At the r2SCAN level, MnZn₃Te₄ (#111) ((110)-plane biaxial strain: -1.6%) shows a computed band gap of 1.62 eV.

According to HSE06, the (100) surface of BaCu2P2 (I4/mmm) (7.9 Å film) has a computed band gap of 0.00 eV.

According to PBE0, LaLuO₃ (#187) has a computed band gap of 3.95 eV. In experiments on LaLuO3 (perovskite, Pnma), the optical gap is 5.6 eV.

At the r²SCAN+rVV10 level, SnGeTe₂ (#160) shows a computed band gap of 0.13 eV.

According to r2SCAN, ZrNb₃Ru₄ (#47) has a computed band gap of 0.00 eV.

At the r2SCAN level, Tl₂GaCrO₆ (#12) shows a computed band gap of 0.00 eV.

At the HSE06 level, Cu2Cr3SbSe8 (R-3m) (spins parallel) shows a computed band gap of 0.00 eV.

According to r2SCAN, ZrPd₇Sb₂ (#139) has a computed band gap of 0.00 eV.